First-principles data

Na3Cd2CoO6 (C2/m, no. 12) | r²SCAN+U shifted to the HSE06 gap | computed onset energy in excess of the band gap E$_g$ 0.06 eV | energy at which direct absorption first reaches 10 per micrometre 0.62 eV | absorption coefficient at 589 nm from direct transitions 10 per μm | limiting efficiency of a 0.5-micrometre-thick solar cell based on the direct absorption spectrum 16.3 %
As$_2$Ga$_5$PS$_3$ (Pmm2) | r²SCAN shifted to the HSE06 gap | computed onset energy in excess of the band gap E$_g$ 0.29 eV | energy at which direct absorption first reaches 10 per micrometre 3.21 eV | absorption coefficient at 589 nm from direct transitions 0.32 per μm | limiting efficiency of a 0.5-micrometre-thick solar cell based on the direct absorption spectrum 15.5 %
Ba2MgGa2As4 (C2/m) | r²SCAN+rVV10 shifted to the HSE06 gap | computed onset energy in excess of the band gap E$_g$ 0.56 eV | energy at which direct absorption first reaches 10 per micrometre 1.98 eV | absorption coefficient at 589 nm from direct transitions 14 per μm | limiting efficiency of a 0.5-micrometre-thick solar cell based on the direct absorption spectrum 8.4 %
Br$_8$H$_2$NpTl (P$\bar{1}$) | r²SCAN+rVV10 shifted to the HSE06 gap | computed onset energy in excess of the band gap E$_g$ 0.06 eV | energy at which direct absorption first reaches 10 per micrometre 2.34 eV | absorption coefficient at 589 nm from direct transitions 9.8 per μm | limiting efficiency of a 0.5-micrometre-thick solar cell based on the direct absorption spectrum 25.2 %